* YCo2Ge2 (#139), double counting: fixed, kelvin: 600: PBEsol+DMFT at 600 K with a fixed double counting magnetic ions' share of the states at the poorer edge of the gap by DMFT, taken as 0 if there is no gap or a wide band sets it 0.0 %
* hexagonal NiSe (#194), double counting: following, kelvin: 600: PBEsol+DMFT at 600 K magnetic ions' share of the states at the poorer edge of the gap by DMFT, taken as 0 if there is no gap or a wide band sets it 0.0 %
* CoTe2O5 (#113), double counting: following, kelvin: 600: PBEsol+DMFT at 600 K magnetic ions' share of the states at the poorer edge of the gap by DMFT, taken as 0 if there is no gap or a wide band sets it 4 %, mean lasting moment of the Co atoms by DMFT 2.9 μB
* NaPd3O4 (Pm-3n): PBEsol+DMFT at 600 K magnetic ions' share of the states at the poorer edge of the gap by DMFT, taken as 0 if there is no gap or a wide band sets it 0.0 %
* Mn2GeO4 (#227), double counting: following, kelvin: 600: PBEsol+DMFT at 600 K magnetic ions' share of the states at the poorer edge of the gap by DMFT, taken as 0 if there is no gap or a wide band sets it 0.0 %, mean lasting moment of the Mn atoms by DMFT 4.8 μB
* orthorhombic LuFeO3, double counting: following, kelvin: 600: PBEsol+DMFT at 600 K magnetic ions' share of the states at the poorer edge of the gap by DMFT, taken as 0 if there is no gap or a wide band sets it 40 %
* NiMnF4 (I41md), double counting: following, kelvin: 600: PBEsol+DMFT at 600 K magnetic ions' share of the states at the poorer edge of the gap by DMFT, taken as 0 if there is no gap or a wide band sets it 0.0 %
* Na2FeO3 (#5), double counting: following, kelvin: 600: PBEsol+DMFT at 600 K magnetic ions' share of the states at the poorer edge of the gap by DMFT, taken as 0 if there is no gap or a wide band sets it 3 %
* MnRuSb (P4/nmm), double counting: fixed, kelvin: 600: PBEsol+DMFT at 600 K with a fixed double counting magnetic ions' share of the states at the poorer edge of the gap by DMFT, taken as 0 if there is no gap or a wide band sets it 0.0 %
* ThCo3Zn2 (P6/mmm), double counting: fixed, kelvin: 600: PBEsol+DMFT at 600 K with a fixed double counting magnetic ions' share of the states at the poorer edge of the gap by DMFT, taken as 0 if there is no gap or a wide band sets it 0.0 %
* Lu10Mn12CuC18 (#217), j: 0.9, double counting: fixed, kelvin: 600: PBEsol+DMFT at 600 K with J = 0.9 eV and a fixed double counting magnetic ions' share of the states at the poorer edge of the gap by DMFT, taken as 0 if there is no gap or a wide band sets it 0.0 %
* MnCoSi2 (#4), double counting: fixed, kelvin: 600: PBEsol+DMFT at 600 K with a fixed double counting magnetic ions' share of the states at the poorer edge of the gap by DMFT, taken as 0 if there is no gap or a wide band sets it 0.0 %